{"compound": "rhombohedral BaO2Tl2", "space_group": "R-3m, #166", "method": "r²SCAN, with faces that a learned potential relaxed and DFT didn't", "5 nm particle formation energy from slabs optimized with a machine learning potential rather than DFT [eV/atom]": -1.456}